DFT results

With PBEsol, we obtain for Cs₂H₂Te [#15] a volume of the conventional unit cell of 671.9 Å³, a number of formula units Z of 4 and a volume per atom of 33.59 Å³. With PET-MAD-S 1.6 (machine-learned potential), we obtain for CdPdSi [#69] a volume of the conventional unit cell of 407.9 Å³ and a number of formula units Z of 8. With PBEsol, we obtain for Mg4Hf4Cu3AgZn4 [P-43m] a volume of the unit cell of 262.4 Å³ and a number of atoms in the cell of 16. Calculations on SnGe2C [R3m] with HSE03 yield a unit cell volume (hexagonal axes, Z = 3) of 232.1 Å³.